DFT results

formula, symmetry, method, absorption cross section per unit volume of a small sphere in water from 400 to 700 nm [μm²/μm³], absorption cross section per unit volume of a small sphere in water from 700 to 1350 nm [μm²/μm³]
monoclinic CuGaTiTe3 (copper gallium titanium telluride), #11, r²SCAN+rVV10, 13, 3.2
Ni3AuAs8, R-3, DFT (r2SCAN), 7.8, 2.7
tetragonal YPd4Ge2 (yttrium palladium germanide), #136, DFT (r2SCAN), 22, 4.9
monoclinic MgAgAl3 intermetallic, #11, DFT (r2SCAN), 7.1, 2.2